We ran r²SCAN on Al2GeZr (space group I4/mmm, #139) and found that its mean formation energy of a set of vacancies is 0.75 eV.
We ran r²SCAN+rVV10 on the (312) surface of Mg4NiRh (space group I422) (no spin) and found that its specific surface energy is 1.41 J m-2.
We ran GGA-PBEsol on the Ga2RhSr6(10-10) surface (space group P-62m, #189) (15.3 Å thick film) and found that its workfunction is 2.58 eV.
We ran r²SCAN with HSE06 band edges on a substitutional sulfur atom in germanium (Ge) (remark: further charges may be stable) and found that its unpaired-spin count for q = +2 is 0.00, its unpaired-spin count for q = +1 is 1, its unpaired-spin count for q = 0 is 0.00 and its unpaired-spin count for q = -2 is 0.00.
When a magnesium-for-indium substitution in CuIn2PS2 (space group I-4m2, #119) is calculated with r²SCAN with HSE06 band edges, the (0/−1) defect level above the top of the valence band is 0.05 eV and the (0/−1) defect level below the bottom of the conduction band is 0.93 eV.
We ran r²SCAN+rVV10 on tetragonal Ta2B (001) on top of orthorhombic SrZrO3 (010) (remark: this method failed a lab check: work of separation) and found that its W_sep is 2.39 J m-2.
We ran MACE-MPA-0 (machine-learned potential) on WRu4Al3 (space group I4/mmm) and found that its bulk modulus is 266 GPa.
When Cl8CsLiTl2 (space group R32, #155) is calculated with r²SCAN+rVV10, the NN Tl–Cl separation is 2.45 Å, the NN Li–Cl separation is 2.66 Å and the NN Cs–Cl separation is 3.71 Å.